| Formula | Space group | System | Method | Remark | Result |
|---|---|---|---|---|---|
| MgB2C2 | Pnnm, no. 58 | - | HSE06 | - | calculated least direct gap 2.61 eV; calculated band gap with spin-orbit coupling 2.25 eV |
| In2Cs3Cl9 | R-3c, no. 167 | - | HSE06 | - | magnetic moment 0.00 μB/atom |
| AlIr6Sc5 | Immm, no. 71 | - | r2SCAN | - | shear modulus 92.5 GPa; Young's modulus 239 GPa; Poisson ratio 0.29; density 12.1 g/cm³; hydrostatic bulk modulus 190 GPa; universal anisotropy index 0.03 |
| V2Rb4O7 | C2/m, no. 12 | - | r2SCAN+U | - | bulk modulus 34 GPa |
| junction between LaInO3 and BaZrO3 (substrate: LaInO3(001)) | - | - | a dielectric-dependent hybrid + SOC | this method failed a lab check: barrier for electrons | electron barrier from the first layer into the second -0.004 eV |
| CoTiSr4O8 | Cmmm, no. 65 | at 12 GPa | MACE-MPA-0 (machine-learned potential) | - | volume 12.4 Å³/atom |
| RbZr2(PO4)3 | R-3c | N on O's site, site 36f at 0.05 0.21 0.2, in the growth that favours it most | r2SCAN with HSE06 band edges | - | formation energy with Fermi level at valence band top (charge 0) 2.43 eV; formation energy with Fermi level at valence band top (charge -1) 5.04 eV |
| CuPtNbMg | F-43m, no. 216 | - | r2SCAN | - | volume 15.6 Å³/atom |
| Cr2V | C2/m, no. 12 | - | r2SCAN+rVV10 | - | formation energy 0.08 eV/atom |
| Sc4Mg3O8 | R-3m, no. 166 | - | r2SCAN | - | calculated band gap 0.00 eV |
| Bi2Pd3Sb | Cmcm, no. 63 | - | r2SCAN | - | nearest neighbours (Pd–Sb) 2.73 Å; nearest neighbours (Pd–Bi) 2.86 Å |
| BaZr(BO3)2 (barium zirconium borate) | R-3c, no. 167 | - | HSE06 | - | formation energy -3.07 eV/atom |
| CsCl-type TiTc(100)/cubic YPo(100) stack | - | - | r2SCAN+rVV10 | - | work of separation 2.68 J/m²; shortest distance across 2.86 Å; contact potential 0.756 eV |
| CuTiP2O8 | P2_1/m, no. 11 | - | r2SCAN | - | energy above hull 25 meV/atom; cohesive energy 5.53 eV/atom; density 3.55 g/cm³ |
| ordered CuAlTe1.5Se0.5 | C2, no. 5 | at 300 K | r2SCAN+rVV10 | - | lattice thermal conductivity 8.4 W/(m K); isotopically pure lattice thermal conductivity 8.6 W/(m K); lattice thermal conductivity in 100 nm grains 3.6 W/(m K); lattice thermal diffusivity 5.5 mm²/s; isochoric heat capacity 1.52 MJ/(m³ K); heat capacity weighted anharmonic linewidth percent of frequency 1.5 |
| ordered Mg0.5Cd0.5S0.25Se0.5Te0.25 | Amm2, no. 38 | - | r2SCAN | - | static dielectric constant 8.4 |